DFT results

## cubic Cs1 Pa1 Te3 (Pm-3m, No. 221)
DFT (r2SCAN) results
ε∞ (r2SCAN): 14.07